First-principles data

| formula | symmetry | system | measured | method | remark | result |
|---|---|---|---|---|---|---|
| LaGaSe2 | #6 | Te dopant on a Se site (Te(Se)) (next to 1 Ga), 12.5% Te doping | - | HSE06 | - | theoretical widest gap near the Fermi level 1.026 eV; theoretical gap between filled and empty levels 1.026 eV |
| In2GaP2As | #6 | neutral vacancy on the In sublattice (V(In)) (site 1 of 4), supercell of 24 atoms | - | r2SCAN+D4 | doubtful: the moment doesn't fit the electron count, so bands are partly filled on this k-mesh | theoretical widest gap near the Fermi level 0.356 eV; theoretical gap between filled and empty levels 0.000 eV |
| HgZnSSe | #160 | neutral vacancy on the S sublattice (V(S)), supercell of 28 atoms | - | HSE06 | - | theoretical widest gap near the Fermi level 1.320 eV; theoretical gap between filled and empty levels 1.320 eV |
| Ga2Ge2O7 | #12 | In dopant on a Ge site (In(Ge)), on 1 of 6 sublattice sites | - | HSE06 | - | theoretical widest gap near the Fermi level 2.348 eV; theoretical gap between filled and empty levels 1.508 eV; net spin moment of the cell 1 μB; largest spin moment on one atom 0.758 μB |
| Ra2ZrSnO6 | #225 | Rb dopant on a Ra site (Rb(Ra)), on 1 of 8 sublattice sites | - | SCAN | - | theoretical widest gap near the Fermi level 4.299 eV; theoretical gap between filled and empty levels 0.000 eV |
| gold monochloride | #141 | Ag dopant on an Au site (Ag(Au)), on 1 of 16 sublattice sites | - | HSE06 | - | theoretical widest gap near the Fermi level 2.638 eV; theoretical gap between filled and empty levels 2.638 eV |
| Sc4C3 | #220 | W dopant on a Sc site (W(Sc)), on 1 of 16 sublattice sites | - | HSE06 | - | theoretical widest gap near the Fermi level 0.428 eV; theoretical gap between filled and empty levels 0.000 eV |
| antimony sulfobromide | #62 | - | band gap = 2.2 eV (single crystal, photoconductivity spectrum) | rVV10 | - | theoretical widest gap near the Fermi level 1.602 eV; theoretical gap between filled and empty levels 1.602 eV |
| Ge2TeS2 | #9 | - | - | r²SCAN | - | theoretical widest gap near the Fermi level 1.659 eV; theoretical gap between filled and empty levels 1.659 eV |
| CaCoC2O6 | #148 | S dopant on an O site (S(O)), on 1 of 24 sublattice sites | - | HISS | - | theoretical widest gap near the Fermi level 5.213 eV; theoretical gap between filled and empty levels 5.213 eV; net spin moment of the cell 12 μB; largest spin moment on one atom 2.752 μB |
| Cd2Zn4STe5 | #1 | Li dopant on a Zn site (Li(Zn)) (site 2 of 4), on 1 of 8 sublattice sites | - | WC | - | theoretical widest gap near the Fermi level 0.877 eV; theoretical gap between filled and empty levels 0.000 eV |
| InGa2P3 | #115 | B dopant on a Ga site (B(Ga)) (site 2 of 2), on 1 of 16 sublattice sites | - | DD-RSH-CAM | - | theoretical widest gap near the Fermi level 1.726 eV; theoretical gap between filled and empty levels 1.726 eV |
| chromium disulfide | #160 | - | - | r2SCAN-L | - | theoretical widest gap near the Fermi level 0.443 eV; theoretical gap between filled and empty levels 0.443 eV |
| Sr2ScGaO5 | Cm | Zn substituting for Ga, 1 in 4 | - | HSE06 | - | theoretical widest gap near the Fermi level 4.177 eV; theoretical gap between filled and empty levels 0.156 eV; net spin moment of the cell 1 μB; largest spin moment on one atom 0.255 μB |